Simulation summary

Formula	Symmetry	System	Functional	Surface electron affinity χ [eV]
B$_2$CoO$_{16}$S$_4$	P2$_1$/c	(10$\bar{1}$) face, top layer O (out of 3 O), then O, S, half a layer of O, O, S, BO, 2 O (out of 3 O) and Co, from the bulk band edges	r2SCAN+U	5.74
Ba2Zn3As2O2	I4/mmm	(103) surface, ending in BaZn over As, from the bulk band edges	HSE06	2.12